According to r2SCAN meta-GGA, orthorhombic Na3Eu2(BO3)3 [Amm2] has an energy above hull of 15 meV/atom, a cohesive energy of 5.71 eV/atom and a density of 4.64 g/cm³.

According to r2SCAN+rVV10, LuO(NO3) [Aem2] has an energy above hull of 36 meV/atom, a cohesive energy of 5.28 eV/atom and a density of 6.05 g/cm³.

At the r2SCAN+rVV10 level, triclinic C10H12IN3O [P-1] shows an energy above hull of 166 meV/atom, a cohesive energy of 4.76 eV/atom, a density of 1.91 g/cm³ and a formation energy with spin-orbit coupling of -0.173 eV/atom.

According to r2SCAN+rVV10, rhombohedral ThHSI [R3m] has an energy above hull of 10 meV/atom, a cohesive energy of 4.85 eV/atom, a density of 6.50 g/cm³ and a formation energy with spin-orbit coupling of -1.543 eV/atom.

At the r2SCAN meta-GGA level, cubic silver hexafluorophosphate (AgPF6) [Fm-3m] shows an energy above hull of 34 meV/atom, a cohesive energy of 3.86 eV/atom and a density of 3.11 g/cm³.

At the r2SCAN+rVV10 level, Pb3I4Br2 [R-3m] shows an energy above hull of 16 meV/atom, a cohesive energy of 2.83 eV/atom, a density of 5.96 g/cm³ and a formation energy with spin-orbit coupling of -0.735 eV/atom.

According to r2SCAN+rVV10, Cs2Rb3TlI6 [C2/m] has an energy above hull of 27 meV/atom, a cohesive energy of 2.81 eV/atom, a density of 4.11 g/cm³ and a formation energy with spin-orbit coupling of -1.523 eV/atom.

According to r2SCAN+rVV10, RaErAgTe3 [Cmcm] (remark: 4f levels left out) has an energy above hull of 0.0 meV/atom, a density of 7.49 g/cm³ and a formation energy with spin-orbit coupling of -1.427 eV/atom.

At the r2SCAN+rVV10 level, monoclinic RbNaLiBr3 [C2/m] shows an energy above hull of 36 meV/atom, a cohesive energy of 3.15 eV/atom and a density of 3.31 g/cm³.

According to r2SCAN meta-GGA, tetragonal MgZnGeO4 [P4_122] has an energy above hull of 33 meV/atom, a cohesive energy of 4.77 eV/atom and a density of 5.28 g/cm³.

At the r2SCAN meta-GGA level, monoclinic Li5CuTe3 [C2/c] shows an energy above hull of 40 meV/atom, a cohesive energy of 3.03 eV/atom, a density of 4.05 g/cm³ and a formation energy with spin-orbit coupling of -0.962 eV/atom.

According to r2SCAN meta-GGA, monoclinic TlAcW2O8 [C2/c] has an energy above hull of 0.0 meV/atom, a cohesive energy of 6.27 eV/atom, a density of 8.49 g/cm³ and a formation energy with spin-orbit coupling of -2.558 eV/atom.